With DFT-PBEsol, we obtain for iridium oxide (space group P3̄m1, #164) a magnetic moment per formula unit of 0.00 μB.
With DFT (r2SCAN), we obtain for FeCo₂Ge (space group P4/mmm, #123) a total magnetic moment of 6.03 μB per formula unit.
With DFT-PBEsol, we obtain for Co₄Ir (space group I4/mmm, #139) (remark: doubtful; another spin order may be lower) a total magnetic moment per formula unit of 5.94 μB.
With r²SCAN+U+rVV10, we obtain for Mn₁₃As₁₂O₃₈H₁₄ (space group P1̄, #2) (remark: the magnetic order is undecided) a net moment of 5.00 μB/formula unit.
With r²SCAN+D3(BJ), we obtain for CuSn3O4 (space group I4mm) (remark: another spin order may be lower) a net magnetic moment per f.u. of 0.99 μB.
With HISS, we obtain for Mg₃Co₂Mn (space group P4/mmm, #123) (remark: doubtful: it relaxed to a cell whose proportions differ from the given one's by over 8%; another spin order may be lower) a total magnetic moment per formula unit of 9.12 μB.
Calculations on Ni₃Pd₃Co₂ (space group Pmmm, #47) with DFT (r2SCAN) (remark: another spin order may be lower) yield a net moment of 7.5 μB/formula unit.
With DFT (r2SCAN), we obtain for lithium tetrahydroberyllate (space group I4₁/a, #88) a magnetic moment per formula unit of 0.00 μB.